Computed values

According to r²SCAN, ordered Cd0.5Hg0.5Te in R3m has a unit cell volume (hexagonal axes) of 425.0 Å³, a number of atoms in the cell of 12 and a volume per atom of 35.41 Å³.